Simulation summary

compound & space group & functional & result \\
\hline
K2PbI2F2 & I4/mmm & r2SCAN shifted to the HSE06 gap + SOC & RI at 589 nm (polarization ⊥ c) 1.86; refractive index n$_{c}$ at 589 nm 2.32 \\
Sr$_{3}$SnS$_{4}$ & Pmmm & r2SCAN+rVV10 shifted to the HSE06 gap & n$_{a}$(589 nm) 2.61; refractive index n$_{b}$ at 589 nm 4.36; refractive index n$_{c}$ at 589 nm 2.60 \\
KPd(SO4)2 & C2/m & r2SCAN shifted to the HSE06 gap & refractive index at 589 nm in a direction 39° from the a axis 1.85; refractive index (589 nm, 36° from c) 2.06; refractive index n$_{b}$ at 589 nm 2.09 \\
NiRuF$_{5}$ & C2/c & r2SCAN+U shifted to the HSE06 gap & refractive index n$_{b}$ at 589 nm 1.66; refractive index at 589 nm in a direction 11° from the a axis 1.66; refractive index (589 nm, 38° from c) 1.69 \\
Ca$_{3}$CeTh$_{2}$P$_{6}$ & C2/m & r2SCAN+rVV10 shifted to the HSE06 gap & refractive index n$_{b}$ at 589 nm 3.12; refractive index (589 nm, nearly ⊥ bc plane) 3.16; refractive index (589 nm, 10° from c) 3.10 \\
KTlH$_{2}$Cl$_{4}$ & I422 & r2SCAN shifted to the HSE06 gap + SOC & RI at 589 nm (polarization ⊥ c) 1.86; refractive index n$_{c}$ at 589 nm 1.77 \\
F$_6$RhY & R$\bar{3}$, no. 148 & r2SCAN shifted to the HSE06 gap & RI at 589 nm (polarization ⊥ c) 1.58; refractive index n$_{c}$ at 589 nm 1.59 \\
AcUS$_{4}$ & C2/c & r2SCAN+rVV10 shifted to the HSE06 gap & refractive index along c* at a wavelength of 589 nm 2.61; refractive index n$_{b}$ at 589 nm 2.76; n$_{a}$(589 nm) 2.97 \\
K$_{4}$Cm$_{2}$(CO$_{3}$)$_{3}$F$_{4}$ & C2 & r2SCAN shifted to the HSE06 gap & refractive index at 589 nm in a direction 32° from the a axis 1.52; refractive index (589 nm, 45° from c) 1.63; refractive index n$_{b}$ at 589 nm 1.63 \\
K3Pr2AcO6 & C2/m & r2SCAN shifted to the HSE06 gap & refractive index along c* at a wavelength of 589 nm 1.81; n$_{a}$(589 nm) 1.90; refractive index n$_{b}$ at 589 nm 1.90 \\
SbTeAt & P3m1 & r2SCAN shifted to the HSE06 gap + SOC & RI at 589 nm (polarization ⊥ c) 4.04; refractive index n$_{c}$ at 589 nm 4.80 \\
Sr$_{2}$PuHfO$_{6}$ & C2/m & r2SCAN shifted to the HSE06 gap & refractive index n$_{b}$ at 589 nm 1.96; refractive index at 589 nm in a direction 16° from the a axis 1.98; refractive index (589 nm, 50° from c) 2.01 \\
Ba$_{2}$Ca$_{2}$P$_{2}$S & I4/mmm & r2SCAN+rVV10 shifted to the HSE06 gap & RI at 589 nm (polarization ⊥ c) 3.25; refractive index n$_{c}$ at 589 nm 3.17 \\
YCuTe$_{2}$ & P$\bar{4}$2$_{1}$m & r2SCAN+rVV10 shifted to the HSE06 gap & RI at 589 nm (polarization ⊥ c) 4.08; refractive index n$_{c}$ at 589 nm 3.71 \\
HgU$_{2}$I$_{6}$ & P$\bar{3}$1m & r2SCAN+rVV10 shifted to the HSE06 gap & RI at 589 nm (polarization ⊥ c) 2.22; refractive index n$_{c}$ at 589 nm 2.15 \\
CaSc2Te4 & Imma & r2SCAN shifted to the HSE06 gap + SOC & n$_{a}$(589 nm) 3.77; refractive index n$_{b}$ at 589 nm 3.57; refractive index n$_{c}$ at 589 nm 3.90 \\